First-principles data

At the r2SCAN+SOC level, Hf2VNi [P4/mmm] shows an orbital moment of V for c-axis magnetisation of -0.097 μ_B, a V orbital moment for magnetization along the a axis of -0.101 μ_B and a Ni orbital moment for magnetization along the a axis of 0.022 μ_B.